RbLuF4 (space group Cmcm) was studied in DFT (r2SCAN), where its unit cell volume equals 470.4 Å³ and its number of atoms in the cell equals 24. cubic ditantalum silicide (Ta₂Si) (space group Fm3̄m, No. 225) was studied in DFT-LDA, where its conventional cell volume (12 atoms) equals 210.4 Å³. orthorhombic AlNbO₆Sn₂ (space group Amm2, No. 38) was studied in DFT (PBEsol), where its cell volume V equals 245.6 Å³ and its number of atoms in the cell equals 20. Within DFT (PBEsol), rhombohedral CoF₆Sr (space group R3̄m, No. 166) (remark: doubtful) is found to have a volume of the conventional unit cell (hexagonal axes) of 289.1 Å³ and a number of formula units Z of 3. Within r2SCAN+U, monoclinic CrF₉Ti₂ (space group C2, No. 5) is found to have a unit cell volume (24 atoms) of 355.7 Å³. monoclinic Ir₂Ni₂Ti₃ (space group C2/m, No. 12) was studied in DFT (r2SCAN), where its unit cell volume equals 192.6 Å³ and its number of atoms in the cell equals 14. Within DFT (r2SCAN), tetragonal Au₂CuTaTe₄ (space group P4̄2m, No. 111) is found to have a cell volume (8 atoms) of 235.0 Å³. Within DFT (PBEsol), tetragonal Au₄HfMn (space group P4/mmm, No. 123) is found to have a cell volume of 102.8 Å³ and a number of formula units Z of 1. Within r2SCAN+rVV10, trigonal S₃SeSnZr (space group P3m1, No. 156) is found to have a volume of the unit cell (Z = 1) of 142.5 Å³. Within DFT (r2SCAN), trigonal Cd₄SeTe₃ (space group P3m1, No. 156) is found to have a unit-cell volume of 269.1 Å³ and a number of formula units Z of 1. Within SevenNet-l3i5 (machine-learned potential), rhombohedral Al₉SrY₂ (space group R3̄m, No. 166) is found to have a unit cell volume (hexagonal axes) of 740.3 Å³, a number of formula units Z of 3 and a volume per atom of 20.56 Å³. Within PET-OMat-S (machine-learned potential), GdAg2Si2 (space group I4/mmm) is found to have a unit cell volume of 188.3 Å³, a number of formula units Z of 2 and a volume per atom of 18.83 Å³. monoclinic Ag₅LiPb₂ (space group Pm, No. 6) was studied in PET-MAD-S 1.6 (machine-learned potential), where its unit-cell volume (8 atoms) equals 158.1 Å³. Zr5IrIn4 (space group P4/mmm) was studied in PET-OMat-S (machine-learned potential), where its volume of the conventional unit cell (Z = 1) equals 213.0 Å³. triclinic Co₃La₄O₁₂Ti (space group P1̄, No. 2) was studied in r2SCAN+U, where its cell volume (20 atoms) equals 239.0 Å³. tetragonal Fe₉Sn (space group P4/mmm, No. 123) was studied in DFT (r2SCAN), where its unit cell volume equals 128.0 Å³ and its number of formula units Z equals 1. Within r2SCAN+U+rVV10, triclinic MnH₁₀C₈O₁₂ (space group P1̄, No. 2) is found to have a conventional cell volume (31 atoms) of 285.2 Å³ and a volume per atom of 9.200 Å³. Within SevenNet-l3i5 (machine-learned potential), trigonal AlBiO₄ (space group P3₁21, No. 152) is found to have a cell volume of 294.5 Å³, a number of atoms in the cell of 18 and a volume per atom of 16.36 Å³. Within DFT (PBEsol), Ti4Si3Ge (space group P2/m) is found to have a cell volume V (8 atoms) of 116.7 Å³ and a volume per atom of 14.59 Å³. Ni2HfGe2 (space group P4/nmm) was studied in r2SCAN+rVV10, where its volume of the conventional unit cell (10 atoms) equals 142.9 Å³. Ga4As3Sb (space group Amm2) was studied in PET-OMat-S (machine-learned potential), where its unit cell volume equals 405.9 Å³ and its number of atoms in the cell equals 16. Within DFT (r2SCAN), trigonal CaIO₆Rh (space group P3̄1c, No. 163) is found to have a volume of the conventional unit cell of 232.2 Å³ and a number of formula units Z of 2. tetragonal Ca₂Cu₃Ge₄Pt (space group P4̄m2, No. 115) was studied in DFT (r2SCAN), where its cell volume V (Z = 1) equals 176.6 Å³. zinc blende silver iodide was studied in r2SCAN+rVV10, where its unit cell volume equals 276.9 Å³ and its number of atoms in the cell equals 8.